Task: estimate the PBEsol+DMFT result for a (110) slab of cubic LiBa$_{2}$RuO$_{6}$ [Fm-3m, cubic] (11.3 Å slab).
Answer: electronic heat capacity coefficient γ 26.93 mJ/(mol K²)